Nb2 S1 Se1 Te2 (space group P3m1, No. 156), +1% biaxial strain parallel to (0001) by LDA => electronic density of states near the Fermi level (within about 0.4 eV) 0.772 states/eV per atom
F2 O3 Te1 Zn2 (space group Pnma, No. 62) by r2SCAN => C44 39.7 GPa, C55 39.8 GPa, C66 50.0 GPa
Al1 Sn1 Y2 (space group P2_1/m, No. 11) by r2SCAN => mean Bader basin volume V_Bader of Y 18.6 Å3, mean Bader basin volume V_Bader of Al 28.9 Å3, mean Bader basin volume V_Bader of Sn 39.5 Å3
As2 O4 Zn1 (space group P2_1/c, No. 14), positive charge carriers (holes) by HSE06 with spin–orbit coupling => absolute Seebeck coefficient S(T = 900 K) at doping level N = 1e+18 cm⁻³ 819 μV K⁻¹, absolute Seebeck coefficient S(T = 900 K) at doping level N = 1e+19 cm⁻³ 620 μV K⁻¹, absolute Seebeck coefficient S(T = 900 K) at doping level N = 1e+20 cm⁻³ 422 μV K⁻¹, absolute Seebeck coefficient S(T = 900 K) at doping level N = 1e+21 cm⁻³ 227 μV K⁻¹
alpha-Al2O3 (space group R-3c, No. 167), complex formed by Zn on the Al site and La on the Al site by HSE06 (remark: another spin is within 0.1 eV) => μ_spin(q = +1) 2 μ_B
RbIBr (space group Cm) by PBEsol => mean Rb-site bond distance (CN = 8) 3.639 angstrom
Ca5 Mo2 N7 (space group P-1, No. 2), positive charge carriers (holes) by r2SCAN with spin–orbit coupling (remark: The undoped crystal's own electrons and holes change the coefficient by 10 μV/K or more up to 10¹⁸ per cm³ at 900 K, and the second set's often at heavier doping and lower temperature too. Those values hang on the gap, and on giving electrons and holes the same relaxation time. r2SCAN usually makes a gap too narrow. HSE06 gives these bands a gap of 2.20 eV; The holes are so heavy that they may hop rather than move in bands, which the calculation assumes) => absolute Seebeck coefficient S(T = 900 K) at doping level N = 1e+18 cm⁻³ 692 μV K⁻¹, absolute Seebeck coefficient S(T = 900 K) at doping level N = 1e+19 cm⁻³ 515 μV K⁻¹, absolute Seebeck coefficient S(T = 900 K) at doping level N = 1e+20 cm⁻³ 316 μV K⁻¹, absolute Seebeck coefficient S(T = 900 K) at doping level N = 1e+21 cm⁻³ 100 μV K⁻¹
O9 P3 Sc1 (space group Cc, No. 9) by r2SCAN => heat capacity per unit mass at constant volume and 298 K 0.713 J g⁻¹ K⁻¹
Cl8 Pb2 Sn1 (space group C2/m, No. 12) by r2SCAN with spin–orbit coupling => spin splitting of the valence band 0.00 meV, VB spin-splitting coefficient α 0.00 eV Å, conduction-band spin splitting 0.00 meV, linear spin-splitting coefficient of the conduction band 0.00 eV Å
F4 Pt1 (space group Fdd2, No. 43) by r2SCAN (remark: signs depend on the cell's orientation) => d15 -6.5 pC/N, d24 -3.9 pC/N, d31 -2.0 pC/N, d32 -0.8 pC/N, d33 -5.9 pC/N
Ag1 Cu1 Hg1 Pb1 Se4 (space group I-4, No. 82) by PET-OMAD-S (machine-learned potential) => bulk modulus B 52 GPa
Co2 Mo3 Ni1 (space group P-6m2, No. 187) by PBEsol => net magnetic moment μ 0.14 μB/atom
Cu1 Ga3 Sm1 (space group I4mm, No. 107) by r2SCAN => mean imaginary part of the interband dielectric function from 800 to 2500 nm 38
Au(001) on MgSiN2(010) (β-NaFeO2 structure) by r2SCAN+rVV10 (remark: this method failed its lab check) => ideal work of separation (W_sep) 1.18 J m-2, work of adhesion (limited to the metal's work of cohesion) 1.18 J m-2, wetting angle 99 deg
Co2 Ga3 V1 (space group P4/mmm, No. 123) by r2SCAN => Co quadrupolar coupling magnitude 32.8 MHz, highest nuclear quadrupole resonance frequency of cobalt 7.04 MHz
(11-20) In2 P2 Sr1 surface (space group R-3m, No. 166), 8.2 Å thick film by PET-OMAD-S (machine-learned potential) => surface energy γ 0.77 J m-2
N4 O1 Ti5 (space group C2/m, No. 12) by isotropic Eliashberg theory in r2SCAN => superconducting Tc within the isotropic approximation to Eliashberg theory 13.3 K
BaTi2O5 (space group Pnma), Fe on Ti's site, site 4c at 0.27 0.25 0.9 by r2SCAN with HSE06 band edges => number of unpaired electrons (q = +3) 1, number of unpaired electrons (q = +1) 3, number of unpaired electrons (q = 0) 4, number of unpaired electrons (q = -1) 5, number of unpaired electrons (q = -2) 4
Ga1 Ni1 Ta1 (space group F-43m, No. 216) by LDA (remark: doubtful: the gap is so narrow that the bands may be inverted) => electron band mass 0.24 m_0
a-InSe (atomic ratio In:Se = 6:94) by r2SCAN+rVV10 (remark: a learned potential made the glass) => isochoric specific heat capacity from harmonic phonons at 100 K 0.226 J g⁻¹ K⁻¹, isochoric specific heat capacity from harmonic phonons at 150 K 0.262 J g⁻¹ K⁻¹, isochoric specific heat capacity from harmonic phonons at 200 K 0.280 J g⁻¹ K⁻¹, isochoric specific heat capacity from harmonic phonons at 250 K 0.289 J g⁻¹ K⁻¹, isochoric specific heat capacity from harmonic phonons at 300 K 0.294 J g⁻¹ K⁻¹, isochoric specific heat capacity from harmonic phonons at 400 K 0.300 J g⁻¹ K⁻¹
AsCl5 (space group P21/c), on the lattice of SbCl5 by HSE06+D3 => calculated minimum direct energy gap 2.761 eV
Hf4 Ni1 Si1 (space group I422, No. 97) by SCAN => electronic density of states near the Fermi level (within about 0.2 eV) 1.052 states/eV per atom
bilayer with Mo0.75W0.25S2 on top of ZrSSe by r2SCAN+rVV10 with HSE06 band edges (remark: this method failed a lab check: barrier for holes) => valence band offset (ZrSSe relative to Mo0.75W0.25S2) -0.151 eV
Ir1 La2 O4 (space group I4/mmm, No. 139) by r2SCAN => average volume per atom 14.9 Å³/atom